Simulation summary

Formula	Space group	Case	Theory	Remark	Intrinsic resistivity at 300 K [μΩ cm]	observed
ordered LiMg0.5Zn0.5	F-43m, no. 216	-	GGA-PBEsol	-	9.1	-
TaTi2C3	P-3m1	-	GGA-PBEsol	-	15.4	-
α-NiS	-	-	GGA-PBEsol	-	41.3	-
Zr2Ag intermetallic	I4/mmm, no. 139	(001) plane strained biaxially by +1.5%, remaining dimensions unchanged	GGA-PBEsol	-	26.9	-
MoP	P-6m2	+1.6% uniaxial strain along [0001], other dimensions held	GGA-PBEsol	-	10.9	-
lithium lanthanum antimonide (LiLaSb2)	I4/mmm, no. 139	-	GGA-PBEsol	-	36.9	-
HfMoN2	P-6m2	-	GGA-PBEsol	doubtful	55.1	-
TaWNb2 intermetallic	Fm-3m, no. 225	in the TaWMo2 lattice	r²SCAN	-	7.9	-
TiAgGa2 intermetallic	P-6m2, no. 187	-	GGA-PBEsol	-	29.6	-
lanthanum palladium silicide (LaPd2Si2)	I4/mmm, no. 139	-	r²SCAN	-	17.5	-
SrAlSi	P-6m2	-	r²SCAN	-	54.9	-
Ir2TaAl intermetallic	I4/mmm, no. 139	-	r²SCAN	-	25.3	-
RbNa2 intermetallic	Imma, no. 74	-	r²SCAN	-	19.9	-
CaCu5 intermetallic	P6/mmm, no. 191	-	GGA-PBEsol	-	5.7	-
AlB2-type YB2	-	-	r²SCAN	-	14.6	resistivity = 39 μΩ cm (298 K)
CeOsPN	P4/nmm, no. 129	-	r²SCAN	-	28.4	-